[r2SCAN meta-GGA] tetragonal Mg4PtAg3 in P4/mmm (remark: metallic, and in good metals electrons carry most of the heat): bulk/shear modulus ratio = 2.41, P-wave velocity VP = 4.17 km/s, shear wave velocity = 2.15 km/s, average sound velocity = 2.41 km/s, ΘD = 278 K, κL,min = 0.70 W/(m·K)
[r2SCAN meta-GGA] Mg4ZrAu5 in P4/mmm (remark: metallic, and in good metals electrons carry most of the heat): bulk/shear modulus ratio = 2.65, P-wave velocity VP = 3.70 km/s, shear wave velocity = 1.85 km/s, average sound velocity = 2.08 km/s, ΘD = 236 K, κL,min = 0.60 W/(m·K)
[r2SCAN meta-GGA] monoclinic Ni4AlGe3 in Cm (remark: metallic, and in good metals electrons carry most of the heat): bulk/shear modulus ratio = 2.17, P-wave velocity VP = 5.76 km/s, shear wave velocity = 3.08 km/s, average sound velocity = 3.44 km/s, ΘD = 434 K, κL,min = 1.2 W/(m·K)
[r²SCAN+rVV10] cubic Sb3TeSe3 in I-43m (remark: metallic, and in good metals electrons carry most of the heat): bulk/shear modulus ratio = 2.74, P-wave velocity VP = 2.81 km/s, shear wave velocity = 1.39 km/s, average sound velocity = 1.56 km/s, ΘD = 151 K, κL,min = 0.33 W/(m·K)
[r2SCAN meta-GGA] rhombohedral Mg2PdZn3 in R-3m (remark: metallic, and in good metals electrons carry most of the heat): bulk/shear modulus ratio = 1.64, P-wave velocity VP = 5.27 km/s, shear wave velocity = 3.05 km/s, average sound velocity = 3.39 km/s, ΘD = 401 K, κL,min = 1.0 W/(m·K)
[r2SCAN meta-GGA] monoclinic InMo2O7F in P2/c: bulk/shear modulus ratio = 2.35, P-wave velocity VP = 5.83 km/s, shear wave velocity = 3.04 km/s, average sound velocity = 3.40 km/s, ΘD = 425 K, κL,min = 1.2 W/(m·K)
[r2SCAN meta-GGA] CaLa2S4 in I-42d: bulk/shear modulus ratio = 1.89, P-wave velocity VP = 5.05 km/s, shear wave velocity = 2.81 km/s, average sound velocity = 3.13 km/s, ΘD = 325 K, κL,min = 0.72 W/(m·K)
[r2SCAN meta-GGA] rhombohedral SrIr2CuGa4 in R-3m (remark: metallic, and in good metals electrons carry most of the heat): bulk/shear modulus ratio = 2.70, P-wave velocity VP = 3.75 km/s, shear wave velocity = 1.87 km/s, average sound velocity = 2.10 km/s, ΘD = 238 K, κL,min = 0.61 W/(m·K)
[r2SCAN meta-GGA] orthorhombic Hf2CuZn3 in Pmm2 (remark: metallic, and in good metals electrons carry most of the heat): bulk/shear modulus ratio = 1.85, P-wave velocity VP = 4.53 km/s, shear wave velocity = 2.54 km/s, average sound velocity = 2.83 km/s, ΘD = 333 K, κL,min = 0.84 W/(m·K)
[r2SCAN meta-GGA] orthorhombic FeIr5 in Cmmm (remark: metallic, and in good metals electrons carry most of the heat): bulk/shear modulus ratio = 1.71, P-wave velocity VP = 5.36 km/s, shear wave velocity = 3.07 km/s, average sound velocity = 3.41 km/s, ΘD = 422 K, κL,min = 1.1 W/(m·K)
[r2SCAN meta-GGA] tetragonal La2Pd3Ga4Al in P-4m2 (remark: metallic, and in good metals electrons carry most of the heat): bulk/shear modulus ratio = 3.72, P-wave velocity VP = 4.26 km/s, shear wave velocity = 1.90 km/s, average sound velocity = 2.14 km/s, ΘD = 236 K, κL,min = 0.61 W/(m·K)
[r2SCAN meta-GGA] monoclinic Be2Sn2As3P in C2: bulk/shear modulus ratio = 1.45, P-wave velocity VP = 5.25 km/s, shear wave velocity = 3.15 km/s, average sound velocity = 3.48 km/s, ΘD = 372 K, κL,min = 0.83 W/(m·K)
[r2SCAN meta-GGA] tetragonal TiTaPd2 in P4/mmm (remark: metallic, and in good metals electrons carry most of the heat): bulk/shear modulus ratio = 2.65, P-wave velocity VP = 4.99 km/s, shear wave velocity = 2.50 km/s, average sound velocity = 2.80 km/s, ΘD = 333 K, κL,min = 0.88 W/(m·K)
[r2SCAN meta-GGA] MnGa2Se2S2 in C2: bulk/shear modulus ratio = 1.83, P-wave velocity VP = 4.16 km/s, shear wave velocity = 2.34 km/s, average sound velocity = 2.60 km/s, ΘD = 270 K, κL,min = 0.60 W/(m·K)
[r²SCAN+rVV10] monoclinic Sc4SbTe4 in C2/m (remark: metallic, and in good metals electrons carry most of the heat): bulk/shear modulus ratio = 1.47, P-wave velocity VP = 4.24 km/s, shear wave velocity = 2.54 km/s, average sound velocity = 2.81 km/s, ΘD = 277 K, κL,min = 0.57 W/(m·K)
[r2SCAN meta-GGA] α-BaZn2P2: bulk/shear modulus ratio = 1.61, P-wave velocity VP = 4.88 km/s, shear wave velocity = 2.85 km/s, average sound velocity = 3.16 km/s, ΘD = 340 K, κL,min = 0.77 W/(m·K)